Computed values

Calculations on MgCd7O8 [Cm] with GGA-PBEsol yield a cell volume of 501.7 Å³ and a number of atoms in the cell of 32.